rhombohedral LaY3Rh4 (#166) | DFT-r2SCAN | worst-axis ρ0λ 16.9 ×10⁻¹⁶ Ω m²
Ta5Mo (P2/m) | DFT-r2SCAN | worst-axis ρ0λ 7.44 ×10⁻¹⁶ Ω m²
hexagonal Nb2Si (#189) | DFT-r2SCAN | worst-axis ρ0λ 21.5 ×10⁻¹⁶ Ω m²
rhombohedral La12Ga6C (#148) | DFT-r2SCAN | worst-axis ρ0λ 55.1 ×10⁻¹⁶ Ω m² | degree of spin polarization of the current 3 %
hexagonal Ta2MnAl3 (#194) | DFT-r2SCAN | worst-axis ρ0λ 31.1 ×10⁻¹⁶ Ω m²
tetragonal La2Fe3IrGe4 (#115) | DFT-r2SCAN | worst-axis ρ0λ 56.4 ×10⁻¹⁶ Ω m²
tetragonal HoNi4P2 (#136) | DFT-r2SCAN | worst-axis ρ0λ 19.7 ×10⁻¹⁶ Ω m²
monoclinic MgIn4Sn (#15) | DFT-r2SCAN | worst-axis ρ0λ 12.9 ×10⁻¹⁶ Ω m²
monoclinic Ti3NiPd3As4 (#6) | DFT-r2SCAN | worst-axis ρ0λ 141 ×10⁻¹⁶ Ω m²
tetragonal SrRhIrSi2 (#119) | DFT-r2SCAN | worst-axis ρ0λ 23.9 ×10⁻¹⁶ Ω m²
monoclinic VCoRh (#8) | DFT-r2SCAN | worst-axis ρ0λ 16.9 ×10⁻¹⁶ Ω m² | degree of spin polarization of the current -22 %
orthorhombic Sc6Ga5Sb (#65) | DFT-r2SCAN | worst-axis ρ0λ 15.2 ×10⁻¹⁶ Ω m²
Hf8C3P2N3 (P-3m1) | DFT-r2SCAN | worst-axis ρ0λ 168 ×10⁻¹⁶ Ω m²
tetragonal Y2MgCBi (#123) | DFT-r2SCAN | worst-axis ρ0λ 23.7 ×10⁻¹⁶ Ω m²
hexagonal Sc2CAs (#194) | DFT-r2SCAN | worst-axis ρ0λ 868 ×10⁻¹⁶ Ω m²
CaLa5Pt6 (Immm) | DFT-r2SCAN | worst-axis ρ0λ 19.1 ×10⁻¹⁶ Ω m²
La2CuGe3 (Pmm2) | DFT-r2SCAN | worst-axis ρ0λ 26.0 ×10⁻¹⁶ Ω m² | degree of spin polarization of the current 8 %
BaAg2BSe4 (I-42m) | DFT-r2SCAN | worst-axis ρ0λ 33.4 ×10⁻¹⁶ Ω m²
hexagonal DyPdTl (#189) | DFT-r2SCAN | worst-axis ρ0λ 31.6 ×10⁻¹⁶ Ω m²
monoclinic Sc6C3S2 (#12) | DFT-r2SCAN | worst-axis ρ0λ 41.9 ×10⁻¹⁶ Ω m² | degree of spin polarization of the current 11 %
Rh2NiSb (Pmmn) | DFT-r2SCAN | worst-axis ρ0λ 12.7 ×10⁻¹⁶ Ω m² | degree of spin polarization of the current 40 %
monoclinic NiAu3Zn6 (#11) | DFT-r2SCAN | worst-axis ρ0λ 16.2 ×10⁻¹⁶ Ω m²
monoclinic BaPd3Te2 (#12) | DFT-r2SCAN | worst-axis ρ0λ 55.0 ×10⁻¹⁶ Ω m²
Y2RuRhAl (Imm2) | DFT-r2SCAN | worst-axis ρ0λ 24.1 ×10⁻¹⁶ Ω m²